Calculated properties

Ba1 Ca1 Sn1 in P-62m; r²SCAN; ε_2^inter(3 eV) 9.8; ε_2^inter(5 eV) 5.8
Ge2 Mg1 Ru2 Sr1 in P4mm; r²SCAN; ε_2^inter(3 eV) 8.8; ε_2^inter(5 eV) 9.3
Ir2CuInB in P4/mmm; r²SCAN; ε_2^inter(3 eV) 10; ε_2^inter(5 eV) 8.6
Hf2 Pd4 Sc1 Si4 in Immm; r²SCAN; ε_2^inter(3 eV) 15; ε_2^inter(5 eV) 9.0
Au1 Ge2 In6 in P-62m; r²SCAN; ε_2^inter(3 eV) 10; ε_2^inter(5 eV) 2.5
BaZnIn2Al in I-4m2; r²SCAN; ε_2^inter(3 eV) 16; ε_2^inter(5 eV) 4.7
Cu1 Ir1 Pd1 S4 in Imma; r²SCAN; ε_2^inter(0.5 eV) 18; ε_2^inter(0.75 eV) 14; ε_2^inter(1 eV) 13; ε_2^inter(1.25 eV) 18; ε_2^inter(1.5 eV) 19; ε_2^inter(2 eV) 11
Mg1 Sc1 Zr2 in P4/mmm; r²SCAN; ε_2^inter(3 eV) 14; ε_2^inter(5 eV) 4.8